compound; space group; case; theory; result
Mg2Pd3Bi2; R3m; -; DFT (r2SCAN); "wavelength (dip in reflectance) 720 nm; reflectance (dip in reflectance) 39 %"
dinickel silicide (Ni2Si); P-62m, no. 189; (10-10) face, 5.5 Å thick film; r2SCAN+rVV10; density of states within about 0.2 eV of the Fermi level 0.648 states/eV per atom
magnesium hafnate (MgHfO3); R3c, no. 161; -; derived from HSE06, and from the study of self-trapping (r2SCAN, with the carrier's self-interaction removed), with any spin-orbit correction; theoretical band gap, with any spin-orbit shift, less the depth of the self-trapped electron's level 5.56 eV
Cd0.8125Zn0.1875Se/Mg0.8125Zn0.1875Se interface grown on Zn0.375Cd0.625Se(001); -; -; HSE06+SOC; "electron barrier from the first layer into the second 1.04 eV; hole barrier from the first layer into the second 0.653 eV; theoretical first layer's gap 1.47 eV; theoretical second layer's gap 3.16 eV"
RbGeI3; Pm-3m; -; hybrid DFT (HSE06); theoretical band gap 0.6 eV
Sr3Fe2SnO9; P-3m1; -; r2SCAN+U; net moment 0.5 μB/atom
GdH3; P63/mmc; (0001) surface, ending in H over GdH; DFT (r2SCAN); surface energy 0.6 J/m2
Mg2HgF6; P-31m, no. 162; -; DFT (r2SCAN); "nearest neighbours (Mg–F) 1.98 Å; nearest neighbours (Hg–F) 2.32 Å"
LiSrFeF6; P2_1/c, no. 14; at T = 300 K; r2SCAN+U; "lattice thermal conductivity within one 100 nm grain (a) 1.5 W/(m K); lattice thermal conductivity within one 100 nm grain (b) 1.3 W/(m K); lattice thermal conductivity within one 100 nm grain (c) 1.2 W/(m K)"
Cs2CeAg2Te4; C2/m, no. 12; -; hybrid DFT (HSE06); "theoretical least direct gap 1.07 eV; theoretical band gap with spin-orbit coupling 0.63 eV; theoretical least direct gap with spin-orbit coupling 0.91 eV"
PdCoNi2Si8; R-3m, no. 166; at a pressure of 6 GPa; hybrid DFT (HSE06); volume 13 Å³/atom
Na2EuZnSb2; Pmc21; -; r2SCAN+rVV10; "magnetisation 0.51 T; spin polarisation at Fermi level 75 %"